BaBi2O6 (Pmma, No. 51) was studied in r²SCANh, where its ΔEf equals -1.31 eV/atom.